Simulation summary

Within r2SCAN+rVV10, Tl2Pu2TiS6 in C2/m is found to have a net magnetic moment of 10.00 μB/formula unit.
Within WC, Ti2MnRu3 in P4/mmm (remark: another spin order may be lower) is found to have a net magnetic moment of 3.24 μB/formula unit.
Within DFT-r2SCAN, K4Ga2O3(O2)2 in C2 is found to have a net magnetic moment of 0.00 μB/formula unit.
(SOCl2)2(Cl2) in C2/m was studied in DFT-r2SCAN, where its net magnetic moment equals 0.00 μB/formula unit.
NiGa5 in I4/mcm was studied in DFT-r2SCAN, where its net magnetic moment equals 0.00 μB/formula unit.
CaIrB in P213 was studied in DFT-r2SCAN, where its net magnetic moment equals 0.00 μB/formula unit.
Within DFT-r2SCAN, MnNiAs in P63mc is found to have a net magnetic moment of 4.1 μB/formula unit.
EuBiO2F in P21/m was studied in DFT-r2SCAN, where its net magnetic moment equals 6.67 μB/formula unit.